DFT results

r²SCAN+rVV10 with HSE06 band edges predicts that an AlB2-type YSi₂ (112̄0) contact to orthorhombic MgTe₂O₅ (010) (remark: this method failed a lab check: a barrier's change between two metals on one substrate) has an electron injection barrier of 0.87 eV and a hole injection barrier of 2.40 eV. r²SCAN+rVV10 with HSE06 band edges gives an orthorhombic Cu₃Sn (100) contact to trigonal ZrSe₂ (0001) (remark: this method failed a lab check: a barrier's change between two metals on one substrate) an electron injection barrier of 0.13 eV and a hole injection barrier of 0.72 eV. r²SCAN with HSE06 band edges predicts that a RhAs/4H-SiC (0001) Schottky contact (remark: this method failed its lab check) has an electron injection barrier of 1.28 eV and a hole injection barrier of 1.86 eV. r²SCAN with HSE06 band edges predicts that TaC on BAs(001) (remark: this method failed a lab check: a barrier's change between two contacts on one III–V crystal; this method failed a lab check: a barrier's change between two nitrides or other such compounds on Si or Ge) has an electron injection barrier of 1.20 eV and a hole injection barrier of 0.565 eV. r2SCAN meta-GGA gives In in place of Si at the interface of NiSi(212) on Si(001) (1.69×10¹⁴ per cm²) (remark: an idealized interface; this method failed its lab check) an electron SBH of 0.53 eV and a hole barrier height of 0.25 eV. r²SCAN+rVV10 with HSE06 band edges gives monolayer PdSe2 on ZrN(100) (remark: the sheet didn't stay whole; this method failed a lab check: a barrier's change between two contacts, against spectra) an electron injection barrier of 1.01 eV and a hole injection barrier of 1.24 eV. r²SCAN with HSE06 band edges predicts that a V₂C/AlGaSb₂ (001) Schottky contact (remark: this method failed its lab check) has an electron injection barrier of 0.56 eV and a hole injection barrier of 0.29 eV. r²SCAN+rVV10 with HSE06 band edges gives a film of Pd (111) on rutile-type MgF₂ (100) an electron injection barrier of 3.19 eV. r²SCAN+rVV10 with HSE06 band edges gives a film of Cu₃Au (111) on wurtzite-type AlN (112̄0) an electron injection barrier of 3.09 eV. r²SCAN+rVV10 with HSE06 band edges predicts that a hexagonal Sc₅Si₃ (0001) contact to trigonal La₂O₃ (0001) (remark: this method failed a lab check: a barrier's change between two metals on one substrate) has an electron injection barrier of 1.71 eV and a hole injection barrier of 3.56 eV. r²SCAN+rVV10 with HSE06 band edges gives a hexagonal Zr (0001) contact to cubic BaO (100) (remark: this method failed a lab check: a barrier's change between two metals on one substrate) an electron injection barrier of 0.07 eV and a hole injection barrier of 3.16 eV. r²SCAN with HSE06 band edges predicts that a PdCu/Ga₂AsP (001) Schottky contact (remark: this method failed its lab check) has an electron injection barrier of 1.07 eV and a hole injection barrier of 0.73 eV.